First-principles data

When the AgCuTiTe3(40-1) surface (C2/m, no. 12) (top layer AgTe, then Te) is calculated with r2SCAN+rVV10, the direction-averaged surface stress (tensile positive) is 0.2 N/m.